Simulation summary

Ba2LaI7 (R-3m) was studied in DFT-r2SCAN, where its magnetic moment equals 0.00 μB/formula unit. Sc2Fe3Ga (P63/mmc) was studied in DFT-PBE (remark: other calculations of this phase find no net moment), where its total magnetic moment equals 3.79 μB per formula unit. Within r2SCAN+U, α-NaFeO2 (R-3m) is found to have a total magnetic moment per formula unit of 0.00 μB. Within r2SCAN+rVV10, Tl3AlTeI4 (P1) is found to have a total magnetic moment of 0.00 μB per formula unit.